First-principles data

Within r²SCAN+rVV10, amorphous Pb$_{14.4}$Nb$_{12.2}$Bi$_{11.4}$O$_{62}$ (remark: a learned potential made the glass; this method failed its lab check; its conductivities tend to be low) is found to have an Allen–Feldman κ at 100 K of 0.246 W/m-K, an Allen–Feldman κ at 150 K of 0.317 W/m-K, an Allen–Feldman κ at 200 K of 0.370 W/m-K, an Allen–Feldman κ at 250 K of 0.409 W/m-K, an Allen–Feldman κ at 400 K of 0.471 W/m-K and an Allen–Feldman κ at 500 K of 0.491 W/m-K. amorphous Al$_{20.2}$Ba$_{8.8}$Mg$_{8.3}$Si$_{6.6}$O$_{47.1}$N$_9$ was studied in r²SCAN+rVV10 (remark: a learned potential made the glass; this method failed its lab check; its conductivities tend to be low), where its Allen–Feldman κ at 100 K equals 0.370 W/m-K, its Allen–Feldman κ at 150 K equals 0.544 W/m-K, its Allen–Feldman κ at 200 K equals 0.668 W/m-K, its Allen–Feldman κ at 250 K equals 0.756 W/m-K, its Allen–Feldman κ at 400 K equals 0.900 W/m-K and its Allen–Feldman κ at 500 K equals 0.946 W/m-K. Within r²SCAN+rVV10, amorphous In64Sn24Ga12 oxide (remark: a learned potential made the glass; this method failed its lab check; its conductivities tend to be low) is found to have an Allen–Feldman κ at 600 K of 0.889 W/m-K. amorphous La30Zr29Al24Hf17 oxide was studied in r²SCAN+rVV10 (remark: a learned potential made the glass; this method failed its lab check; its conductivities tend to be low), where its Allen–Feldman κ at 600 K equals 0.955 W/m-K. Within r²SCAN+rVV10, amorphous Hf$_{25.1}$Sr$_{15.4}$O$_{47.6}$N$_{11.9}$ (remark: a learned potential made the glass; this method failed its lab check; its conductivities tend to be low) is found to have an Allen–Feldman κ at 100 K of 0.382 W/m-K, an Allen–Feldman κ at 150 K of 0.493 W/m-K, an Allen–Feldman κ at 200 K of 0.572 W/m-K, an Allen–Feldman κ at 250 K of 0.628 W/m-K, an Allen–Feldman κ at 400 K of 0.715 W/m-K and an Allen–Feldman κ at 500 K of 0.741 W/m-K. Within r²SCAN+rVV10, amorphous Ga$_{14.2}$Ge$_{10.2}$W$_{6.8}$In$_{2.7}$O$_{66.1}$ (remark: a learned potential made the glass; this method failed its lab check; its conductivities tend to be low) is found to have an Allen–Feldman κ at 600 K of 0.619 W/m-K. Within r²SCAN+rVV10, amorphous antimony-tellurium-sulfur (15 at.% Sb, 65 at.% Te and 20 at.% S) (remark: a learned potential made the glass; this method failed its lab check; its conductivities tend to be low) is found to have an Allen–Feldman κ at 600 K of 0.148 W/m-K. Within r²SCAN+rVV10, amorphous Si$_{20.2}$La$_{5.6}$Ti$_{5.2}$B$_{3.8}$O$_{65.1}$ (remark: a learned potential made the glass; this method failed its lab check; its conductivities tend to be low) is found to have an Allen–Feldman κ at 600 K of 0.820 W/m-K. amorphous Si$_{25.6}$Zn$_{8.8}$Al$_{2.2}$O$_{63.4}$ was studied in r²SCAN+rVV10 (remark: a learned potential made the glass; this method failed its lab check; its conductivities tend to be low), where its Allen–Feldman κ at 600 K equals 0.939 W/m-K. amorphous tin-arsenic-antimony-selenium (15 at.% Sn, 50 at.% As, 5 at.% Sb and 30 at.% Se) was studied in r²SCAN+rVV10 (remark: a learned potential made the glass; this method failed its lab check; its conductivities tend to be low), where its Allen–Feldman κ at 100 K equals 0.159 W/m-K, its Allen–Feldman κ at 150 K equals 0.168 W/m-K, its Allen–Feldman κ at 200 K equals 0.172 W/m-K, its Allen–Feldman κ at 250 K equals 0.174 W/m-K, its Allen–Feldman κ at 400 K equals 0.176 W/m-K and its Allen–Feldman κ at 500 K equals 0.177 W/m-K. amorphous (Ge$_{0.58}$Si$_{0.42}$)O$_2$ was studied in r²SCAN+rVV10 (remark: a learned potential made the glass; this method failed its lab check; its conductivities tend to be low), where its Allen–Feldman κ at 600 K equals 0.730 W/m-K. amorphous Ta$_{19.1}$Bi$_{13.3}$O$_{67.6}$ was studied in r²SCAN+rVV10 (remark: a learned potential made the glass; this method failed its lab check; its conductivities tend to be low), where its Allen–Feldman κ at 600 K equals 0.698 W/m-K.